DFT results

monoclinic Au3PdCa3 (space group C2/m)
functional: r²SCAN
resistivity times mean free path along worst axis: 31.7 ×10⁻¹⁶ Ω m²

tetragonal Ga3Ba2Ge5 (space group P-4m2)
functional: r²SCAN
resistivity times mean free path along worst axis: 252 ×10⁻¹⁶ Ω m²

orthorhombic IrRhY2Si2 (space group Pmc21)
functional: r²SCAN
resistivity times mean free path along worst axis: 33.7 ×10⁻¹⁶ Ω m²

monoclinic PtPdBa4 (space group C2/c)
functional: r2SCAN+rVV10
resistivity times mean free path along worst axis: 59.3 ×10⁻¹⁶ Ω m²
spin polarisation of current: -4 %

hexagonal PdLaSb (space group P63mc)
functional: r2SCAN+rVV10
resistivity times mean free path along worst axis: 548 ×10⁻¹⁶ Ω m²

Ag6AuZn2 (space group C2/m)
functional: r²SCAN
resistivity times mean free path along worst axis: 12.9 ×10⁻¹⁶ Ω m²

tetragonal PtNi2Hf (space group P4/mmm)
functional: r²SCAN
resistivity times mean free path along worst axis: 78.0 ×10⁻¹⁶ Ω m²

tetragonal Co2ScSiB (space group I4mm)
functional: r²SCAN
resistivity times mean free path along worst axis: 14.4 ×10⁻¹⁶ Ω m²

triclinic Au5Ag2Ge2 (space group P-1)
functional: r²SCAN
resistivity times mean free path along worst axis: 33.5 ×10⁻¹⁶ Ω m²

ZrTa5C5 (space group C2/m)
functional: r²SCAN
resistivity times mean free path along worst axis: 20.9 ×10⁻¹⁶ Ω m²

tetragonal In8IrSc2 (space group P4/mmm)
functional: r²SCAN
resistivity times mean free path along worst axis: 24.9 ×10⁻¹⁶ Ω m²

monoclinic Mn3P2 (space group C2/m)
functional: r²SCAN
resistivity times mean free path along worst axis: 36.8 ×10⁻¹⁶ Ω m²

tetragonal CuMn2Sb3 (space group P-4m2)
functional: r²SCAN
resistivity times mean free path along worst axis: 20.9 ×10⁻¹⁶ Ω m²